ZrSe₂ (space group R-3m) was studied in PET-MAD-S 1.6+D3(BJ) (machine-learned potential), where its volume of the unit cell (hexagonal axes, Z = 3) equals 233.1 Å³ and its volume per atom equals 25.90 Å³.